Calculated properties

formula & space group & system & theory & remark & result \\
\hline
ordered Cd$_{0.5}$Zn$_{0.5}$Se & R3m & - & r2SCAN+rVV10 & - & per-axis rms displacement of Cd atoms from equilibrium at 298 K 0.143 Å; per-axis rms displacement of Zn atoms from equilibrium at 298 K 0.126 Å; per-axis rms displacement of Se atoms from equilibrium at 298 K 0.117 Å \\
Ti4W & I4/m & - & SevenNet-l3i5 (machine-learned potential) & - & shear modulus (VRH average) 23.62 GPa; Young's modulus E in the Hill approximation 67.17 GPa; stiffness matrix element C11 168.3 GPa; stiffness matrix element C12 128.1 GPa; stiffness matrix element C13 128.1 GPa; stiffness matrix element C33 185.9 GPa \\
CaSn$_2$Sb & P4/mmm & biaxial ε$_∥$ = -1.5%, (001) plane & r2SCAN+D3(BJ) & doubtful & Fermi-surface average of v$_F$ 7.830 10⁵ m/s; strain energy 3.771 meV atom⁻¹ \\
tetragonal MoO$_2$(100)/orthorhombic Sr$_2$Ta$_2$O$_7$(010) interface & - & - & r2SCAN+rVV10 & this method failed a lab check: work of separation & interfacial work of separation 0.301 J/m^2 \\
Cmcm BaPd(010) on Fm-3m LiF(100) & - & - & r2SCAN+rVV10 & - & shortest film–substrate distance 3.10 Å; interface dipole Δ 0.882 eV \\
BaAu2Al2 & I4/mmm & - & r²SCAN & - & number of electrons in occupied 5p states per Ba atom 6.0; centroid of the occupied Ba 5p PDOS (E$_F$ = 0) -13.48 eV; number of electrons in occupied 5d states per Au atom 9.6; centroid of the occupied Au 5d PDOS (E$_F$ = 0) -5.19 eV; number of electrons in occupied 3p states per Al atom 2.4; centroid of the occupied Al 3p PDOS (E$_F$ = 0) -3.22 eV \\
YNiMnZn & R3m & - & PBEsol & - & lowest Γ-point phonon frequency excluding acoustic modes (imaginary reported as negative) 92.54 cm-1 \\
Sc$_2$Pt$_8$P & P4/mmm & - & N12 & - & V/N 15 Å³/atom \\
cubic InAs(110)/cubic ZnTe(110) heterojunction & - & - & r2SCAN+rVV10 with HSE06 band edges & - & band offset VBM(InAs) − VBM(ZnTe) 0.15 eV \\
olivine-type Ca$_2$SiSe$_4$ & - & $\mathrm{P_{Si}}$ center & r2SCAN+rVV10 with HSE06 band edges & - & number of unpaired electrons in the +1 charge state 0.00; number of unpaired electrons in the 0 charge state 1; number of unpaired electrons in the -1 charge state 0.00 \\
Pt3AgZn6 & P21/m & - & r²SCAN & - & 5d-projected local density of states at the Fermi level per eV per platinum atom 0.24; 4d-projected local density of states at the Fermi level per eV per silver atom 0.054; 3d-projected local density of states at the Fermi level per eV per zinc atom 0.007 \\
LuYO$_3$ & P6$_3$cm & (11-20) surface & r²SCAN & - & γ$_{surf}$ 1.1 J/m^2 \\
ScAuAl & P-62c & - & r²SCAN & - & total DOS at the Fermi energy calculated with SOC 0.33 per eV per atom \\
NaLaCo4O8 & F-43m & - & rSCAN & doubtful: it includes the strain energy of another functional's geometry & formation energy per atom -1.7 eV per atom \\
InAlS$_3$ & R3c & uniaxial strain ∥ [0001]: -3% & r²SCAN & - & lowest Γ-point phonon frequency excluding acoustic modes (imaginary reported as negative) 90.06 cm-1; average κ$_L$ at 300 K 4.009 W/m·K; κ$_L$ (⊥ c, 300 K) 3.647 W/m·K; lattice thermal conductivity in the c direction at 300 K 4.731 W/m·K; average lattice thermal conductivity of the isotopically pure crystal at 300 K 4.016 W/m·K \\
MoVW$_2$ & F-43m & - & HSE06 & - & average DOS within approximately ±0.2 eV of the Fermi level 0.337 states/eV per atom; Fermi-surface average of v$_F$ 8.385 10⁵ m/s \\
MgRhGa & I4mm & - & r²SCAN & - & modulus of rigidity 52.8 GPa; E-modulus 135 GPa; Poisson's ratio 0.28; volumetric mass density 7.13 g/cm^3; bulk modulus B 96.2 GPa; elastic anisotropy index Aᵁ 1.6 \\
amorphous Co$_{53}$Fe$_{27}$B$_{12}$Si$_8$ & - & - & r²SCAN & a learned potential made the glass; this method failed its lab check & vibrational thermal conductivity at 300 K 0.96 W/m·K \\
Mn$_3$GeC & Pm-3m & - & r²SCAN & - & magnetic moment 0.0 μB/atom \\
CuGa$_2$AsTe$_2$ & I-4m2 & holes & r2SCAN + SOC & The undoped crystal's own electrons and holes change the coefficient by 10 μV/K or more up to 10¹⁹ per cm³ at 600 K and up to 10¹⁹ at 900 K, and the second set's often at heavier doping and lower temperature too. Those values, of which some even have their sign reversed, hang on the gap, and on giving electrons and holes the same relaxation time. r2SCAN usually makes a gap too narrow. HSE06 gives these bands a gap of 0.77 eV & (PF/τ)_max (300 K, abs(S) ≥ 100 μV/K) 5.5 ×10¹⁰ W/(m K² s); (PF/τ)_max (600 K, abs(S) ≥ 100 μV/K) 23 ×10¹⁰ W/(m K² s) \\
Fe$_3$Mo$_5$N$_8$ & C2/m & double counting: fixed, bands: r2scan, kelvin: 600 & r2SCAN+DMFT at 600 K with a fixed double counting & - & relative resistivity variation (assumed scattering rate 1/τ → 0.1/τ) 14 %; DMFT-calculated S²/ρ in the PM phase at 600 K 0.3 μW/(cm K²); κ$_{el}$ (DMFT, PM phase, T = 600 K) 6.6 W/m·K \\
C15 ZrCo2 & Fd-3m & (110) surface, ending in half a plane of Co over ZrCo & r²SCAN & - & mean in-plane tensile surface stress 1.7 N/m \\
KCeVO$_5$ & C2/c & - & r2SCAN shifted to the HSE06 gap & - & RI at 589 nm (almost normal to the bc plane) 1.91; n$_b$(589 nm) 1.98; index of refraction at 589 nm for light polarized 8° from the c-axis 2.09 \\
BaMn$_2$FeSi$_2$O$_9$ & C2 & - & r2SCAN+U & - & mean Fe spin moment together with the spin it induces in its surroundings 5 Bohr magnetons \\
SrCa$_6$Sn$_3$N$_2$ & Cmmm & - & r²SCAN & - & color coordinate L* 69; a* -2; b* 0.00; chroma C* 2 \\
Ti$_3$S & Cmcm & - & r²SCAN & - & formation energy per atom -0.9 eV per atom \\
YbFe$_2$Si$_2$ & I4/mmm & - & r²SCAN & metallic, and in good metals electrons carry most of the heat & B/G 1.99; v$_l$ 4.84 km/s; transverse wave speed c$_T$ 2.66 km/s; mean acoustic wave velocity 2.96 km/s; Θ$_D$ 355 K; glass limit of κ$_{lat}$ 0.92 W/m·K \\
Sr₃HfRuO₇ & I4mm, no. 107 & - & r²SCAN & - & fractional change in magnetic moment per fractional change in volume 0.19; bulk modulus B 150 GPa \\
MgGeN2 & I-42d & - & HSE06 & - & electronic contribution to the dielectric constant 4.55; index of refraction 2.13; refractive index anisotropy (Δn) 0.071; sub-bandgap reflectance 0.131; electronic polarizability α$_e$ 6.07 Å³ per formula unit \\
Na$_2$TlSbSe$_4$ & I-42m & - & PBEsol & doubtful & harmonic average of the effective mass of holes over crystal directions 0.972 mₑ \\
RbNpSbO$_6$ & Imma & - & r²SCAN & - & effective mass of electrons along the crystallographic a axis 0.96 mₑ; electron mass parallel to the b-axis 0.98 mₑ; electron effective mass along c 1.1 mₑ \\
Ga$_4$NP$_3$ & P3m1 & - & PBEsol & - & V/N 18 Å³/atom \\